Calculations on tetragonal Pt3Fe2Mo in P4/mmm ((001)-plane biaxial strain: -1.6%) with MACE-MPA-0 (machine-learned potential) yield an energy difference ΔE with respect to the unstrained lattice of 9.729 meV per atom and a mean biaxial stress (tension positive) of -6.967 GPa.
Calculations on Pt2Co3Ni2Al7 in P2/m (+3% shear strain between [010] and [100]) with vdW-DF2 (remark: doubtful) yield an energy difference ΔE with respect to the unstrained lattice of 3.235 meV per atom and a shearing stress (τ) of 2.607 GPa.